First-principles data

Task: estimate the r²SCAN result for Ba(BrO$_3$)$_2$ (C2/c, #15) (at 300 K).
Answer: cubic forces at classical thermal displacements percent of harmonic 16, four phonon percent of heat carrying phonons scattering 16 and tunnelling percent of conductivity 19

Task: estimate the r²SCAN result for Fe$_5$B$_2$Ga (I4/mcm, #140).
Answer: net magnetic moment 1.41 μB per atom

Task: estimate the r²SCAN+DMFT at 600 K with a fixed double counting result for Mn$_4$Co$_{11}$Ge$_5$ (R$\bar{3}$m, #166).
Answer: magnetic ions' share of the states at the poorer edge of the gap by DMFT, taken as 0 if there is no gap or a wide band sets it 0.00 %

Q: What does r²SCAN give for Hf4C2AsP (P-6m2)?
A: The field gradient Vzz (C) is 0.18 ×10²¹ V/m², the field gradient's asymmetry (C) is 0.00, the field gradient Vzz (As) is -1.41 ×10²¹ V/m², the field gradient's asymmetry (As) is 0.00, the quadrupole coupling size (As) is 10.6 MHz and the highest NQR line (As) is 5.32 MHz.

Q: What does r²SCAN give for Sr$_4$YTi$_3$O$_{12}$ (Im$\bar{3}$m, #229)?
A: The field gradient's asymmetry (Ti) is 0.00, the quadrupole coupling size (Ti) is 55.0 MHz and the highest NQR line (Ti) is 11.8 MHz.

Task: estimate the HSE06 result for Si$_{\mathrm{Al}}$ in AgAlTeSe (I2$_1$2$_1$2$_1$, #24).
Answer: transition level above valence band (+1/-1) 1.80 eV and transition level below conduction band (+1/-1) 0.27 eV

Task: estimate the r²SCAN result for Mn$_2$Pt$_3$Ga (C2/m, #12).
Answer: net magnetic moment 0.72 μB per atom

Task: estimate the r²SCAN+rVV10 result for CeThSe$_2$ (I4$_1$/amd, #141).
Answer: formation energy -1.93 eV per atom

Q: What does r²SCAN+SOC give for the (100) face of HfPd$_2$Cu (I4/mmm, #139) (3.9 Å film)?
A: The work function is 4.34 eV.

Task: estimate the r²SCAN+U shifted to the HSE06 gap result for NaZnMoF$_6$ (P$\bar{3}$1c, #163).
Answer: refractive index at 589 nm (across c) 1.55 and refractive index at 589 nm (along c) 1.51

Task: estimate the r²SCAN with HSE06 band edges result for the Y$_3$Si$_5$/Si(111) metal-semiconductor junction, with segregated Sn (remark: this method failed its lab check).
Answer: electron barrier 0.18 eV and hole barrier 0.94 eV

Q: What does r²SCAN+rVV10 give for NbSi2(0001) [P6222] deposited on Rb2PtCl6(111) [Fm-3m]?
A: The shortest distance across is 2.35 Å and the interface dipole is -1.83 eV.